DFT results

CdSb (Pbca, No. 61) was studied in SCAN, where its cell volume equals 458.7 Å³, its number of atoms in the cell equals 16 and its volume per atom equals 28.67 Å³.

SrCoGaO6 (P312) was studied in PBEsol, where its unit cell volume (9 atoms) equals 115.2 Å³ and its volume per atom equals 12.80 Å³.